CrAlLi2O4 [P2/m]; r²SCAN+U; splitting between the top valence band and the next same-spin band: 0.08 eV
Pu2CdO8 [C2/m]; r2SCAN; splitting between the top valence band and the next same-spin band: 0.01 eV
NiP2O7 [P-1]; r²SCAN+U; splitting between the top valence band and the next same-spin band: 0.06 eV; energy distance to the opposite-spin VBM: 0.18 eV
In2FeNaF6 [Fm-3m]; r²SCAN+U; splitting between the top valence band and the next same-spin band: 0.00 eV
K3Pu3TeS8 [R-3m]; r²SCAN+rVV10; splitting between the top valence band and the next same-spin band: 0.00 eV; energy distance to the opposite-spin VBM: 1.28 eV
C5H18CeClO10 [P-1]; r²SCAN+rVV10; splitting between the top valence band and the next same-spin band: 0.01 eV
PuBa2O3 [Cmc21]; r2SCAN; splitting between the top valence band and the next same-spin band: 0.00 eV
MnTeCl6 [C2/m]; r²SCAN+U+rVV10; splitting between the top valence band and the next same-spin band: 0.00 eV
TcNp2Na3N6 [C2/m]; r2SCAN; splitting between the top valence band and the next same-spin band: 0.32 eV
Au3As2F18 [P21/c]; r²SCAN+rVV10; splitting between the top valence band and the next same-spin band: 0.55 eV
NpCs2O2F4 [C2/m]; r2SCAN; splitting between the top valence band and the next same-spin band: 1.49 eV; energy distance to the opposite-spin VBM: 1.02 eV
eriochalcite (CuCl2·2H2O); r²SCAN+rVV10; splitting between the top valence band and the next same-spin band: 0.00 eV
MnNaK2F6 [I4/mmm]; r²SCAN+U; splitting between the top valence band and the next same-spin band: 1.81 eV; energy distance to the opposite-spin VBM: 2.30 eV
CaV3O5 [P21/m]; r²SCAN+U; splitting between the top valence band and the next same-spin band: 0.00 eV
UBeRbS4 [P21/m]; r2SCAN; splitting between the top valence band and the next same-spin band: 0.15 eV
ZnMn2O4 (zinc manganite) [Cm]; r²SCAN+U; splitting between the top valence band and the next same-spin band: 0.18 eV
Cm2Cl3 [C2/m]; r²SCAN+rVV10; splitting between the top valence band and the next same-spin band: 0.23 eV
MnSrSi2O6 [C2/c]; r²SCAN+U; splitting between the top valence band and the next same-spin band: 0.02 eV
Ba2Mn2As2O [C2/m]; r2SCAN; splitting between the top valence band and the next same-spin band: 0.12 eV
OsNaCl6 [R-3]; r²SCAN+rVV10; splitting between the top valence band and the next same-spin band: 0.05 eV
MnK2Cl2F2 [I4/mmm]; r²SCAN+U; splitting between the top valence band and the next same-spin band: 0.30 eV
AmRbO3 [Pm-3m]; r2SCAN; splitting between the top valence band and the next same-spin band: 0.32 eV
RuTiSr4O8 [Cmmm]; r2SCAN; splitting between the top valence band and the next same-spin band: 0.58 eV
MnZnAg2O4 [P2/m]; r²SCAN+U; splitting between the top valence band and the next same-spin band: 0.16 eV